{"formula": "a-O60In40", "case": "substitutional Pd on the In site", "xc": "HSE06 hybrid DFT", "remark": "this method missed its lab check; a learned potential made the glass; only 2 of 6 sites gave a value", "1σ site-to-site variation in the vertical trap level above E_V, charge state change -3 to -2 [eV]": 0.02}
{"formula": "tetragonal ZrCs2I2Br4", "sg": "I4/mmm, no. 139", "xc": "HSE06 hybrid DFT", "theoretical minimum vertical gap between the valence and conduction bands [eV]": 3.15, "theoretical band gap in the presence of spin-orbit coupling [eV]": 2.89, "theoretical smallest direct gap including spin–orbit coupling (SOC) [eV]": 2.89}
{"formula": "monoclinic AuRb4ICl2", "sg": "P2/m, no. 10", "case": "substitutional S on the Cl site (site 2 of 2), 1/8 substitution", "xc": "r2SCAN+D3(BJ)", "theoretical largest gap near E_F [eV]": 2.737, "theoretical highest occupied to lowest unoccupied eigenvalue gap [eV]": 0.771}
{"formula": "monoclinic CuZnSe2O6", "sg": "P21/c, no. 14", "xc": "r2SCAN meta-GGA", "E_hull [meV atom⁻¹]": 41, "cohesive energy per atom [eV per atom]": 3.70, "ρ [g cm⁻³]": 5.44}
{"formula": "orthorhombic Tl4NaI5", "sg": "Immm, no. 71", "xc": "r2SCAN+rVV10", "E_hull [meV atom⁻¹]": 24, "cohesive energy per atom [eV per atom]": 2.63, "ρ [g cm⁻³]": 6.09, "spin-orbit-corrected formation energy per atom [eV per atom]": -0.781}
{"formula": "tetragonal Cu2Sc", "sg": "I4/mmm, no. 139", "xc": "r2SCAN meta-GGA", "rms displacement of Sc along c at 298 K [Å]": 0.081, "r.m.s. amplitude of thermal vibration of Sc transverse to the c-axis at T = 298 K [Å]": 0.081, "rms displacement of Cu along c at 298 K [Å]": 0.088, "r.m.s. amplitude of thermal vibration of Cu transverse to the c-axis at T = 298 K [Å]": 0.108}
{"formula": "Mg9PdSi10P20", "sg": "I-4", "xc": "r2SCAN meta-GGA", "net spin moment [μ_B/atom]": 0.0}
{"formula": "tetragonal InCuBa2O3S", "sg": "P4/nmm, no. 129", "case": "applied [110]–[001] shear of +4.5%", "xc": "optB88-vdW", "shear stress component [GPa]": 1.919}
{"formula": "hexagonal Zr5GeBi3", "sg": "P63/mcm, no. 193", "xc": "r2SCAN meta-GGA", "ε_2^inter(3 eV)": 15, "ε_2^inter(5 eV)": 13}
{"formula": "hexagonal Al3Ga2Ca3", "sg": "P63/mmc, no. 194", "xc": "r2SCAN meta-GGA", "reflectivity (450 nm) [%]": 55, "reflectivity (550 nm) [%]": 59, "reflectivity (633 nm) [%]": 54, "reflectivity (650 nm) [%]": 54}
{"formula": "monoclinic Ga3InNAs3", "sg": "Pm, no. 6", "xc": "r2SCAN+D3(BJ)", "cell volume per atom [A^3/atom]": 20}
{"formula": "Al3Na4Ge3O12Cl sodalite", "case": "for T = 600 K", "xc": "r2SCAN meta-GGA", "phonon thermal conductivity [W m⁻¹ K⁻¹]": 2.6, "κ_lat without phonon-isotope scattering [W m⁻¹ K⁻¹]": 2.6, "lattice thermal conductivity κ_L for 100 nm grains [W m⁻¹ K⁻¹]": 1.9, "phonon thermal diffusivity [mm²/s]": 1.1, "constant-volume heat capacity [MJ/(m³ K)]": 2.34, "anharmonic phonon linewidth as a percentage of phonon frequency (weighted by heat capacity)": 5.1}
{"formula": "triclinic NbK2BrCl6", "sg": "P1, no. 1", "xc": "r2SCAN+rVV10 shifted to the HSE06 gap", "theoretical optical absorption onset relative to E_g [eV]": 0.00, "E_onset (direct absorption, α = 10/μm) [eV]": 1.73, "absorption coefficient at 589 nm from direct transitions [per μm]": 14, "theoretical maximum power conversion efficiency of a 0.5 μm thick solar cell from direct absorption [%]": 23.5}
{"formula": "tetragonal Fe2MgY2", "sg": "P4/mbm, no. 127", "xc": "r2SCAN meta-GGA", "cell volume per atom [A^3/atom]": 22}
{"formula": "trigonal IrMo2O6", "sg": "P-3m1, no. 164", "case": "external pressure of 2.5 GPa", "xc": "r2SCAN meta-GGA", "remark": "not the ground state", "near-Fermi-level density of states (DOS, window half-width ≈ 0.2 eV) [states/eV per atom]": 0.160, "degree of spin polarisation around E_F [%]": -11.66, "largest single-site spin moment (m_max) [Bohr magnetons]": 1.403}
{"formula": "MgSiF6", "sg": "P312", "xc": "r2SCAN meta-GGA", "cell volume per atom [A^3/atom]": 10}